Simulation summary

- GeSb2SeTe3 (No. 6), free-standing 2D crystal, layer count 2: r2SCAN+rVV10 energy of cleavage 0.36 J/m²